Simulation summary

Compound, Symmetry, Theory, Remark, Result
C2O2N2Br2, No. 14, r2SCAN+rVV10, -, cell volume (Z = 4) 544.6 Å³; volume per atom 17.02 Å³
InBiTe3, No. 160, r2SCAN+rVV10, -, "cell volume (hexagonal axes, Z = 3) 497.6 Å³; volume per atom 33.17 Å³"
Pm2GeBr2, No. 166, vdW-DF3-opt2, -, cell volume (hexagonal axes) 452.7 Å³; number of atoms in the cell 15; volume per atom 30.18 Å³
NbScSr2O6, No. 225, HSE06, -, cell volume 528.3 Å³; number of formula units Z 4; volume per atom 13.21 Å³
KScC2O6, No. 148, r2SCAN+rVV10, -, "cell volume (hexagonal axes, Z = 3) 374.1 Å³; volume per atom 12.47 Å³"
GdAu3O6, R-3, r2SCAN, -, "cell volume (hexagonal axes, 30 atoms) 393.3 Å³; volume per atom 13.11 Å³"
Ca2CoO2Cl2, I4/mmm, r2SCAN+rVV10, -, cell volume 220.8 Å³; number of formula units Z 2; volume per atom 15.77 Å³
normal spinel magnesium orthostannate, -, rigid-ion Morse (force field), -, cell volume (56 atoms) 649.5 Å³
CoSrF4, No. 88, r2SCAN+U, -, cell volume 343.9 Å³; number of atoms in the cell 24
BiSrCdAsO6, No. 146, PET-MAD-S 1.6 (machine-learned potential), -, cell volume (hexagonal axes) 394.2 Å³; number of atoms in the cell 30
TlInP2Se6, P-1, BLYP, it relaxed far from the starting structure, cell volume (Z = 2) 766.0 Å³; volume per atom 38.30 Å³
Bi2Sb2STe2Se3, No. 6, PET-OMAD-S+D3(BJ) (machine-learned potential), -, cell volume 269.9 Å³; number of atoms in the cell 10
CsIn5Te8, C2/m, r2SCAN+rVV10, -, cell volume 975.2 Å³; number of formula units Z 2
Co8RuSe8, Fm-3m, r2SCAN, -, cell volume (68 atoms) 1137 Å³
TaHf2C2N, No. 156, r2SCAN, -, cell volume 70.68 Å³; number of atoms in the cell 6
AlCuPt2, No. 156, PBEsol, -, cell volume (4 atoms) 56.01 Å³